Calculations on Cs₂MgGe₃Se₈ (P2₁2₁2₁, No. 19) (on the r2SCAN+rVV10 structure) with G0W0 and the Bethe-Salpeter equation, for the lowest exciton, which may be dark or indirect yield a computed optical gap of 2.71 eV. As measured, it has a band gap of 2.04 eV (orthorhombic).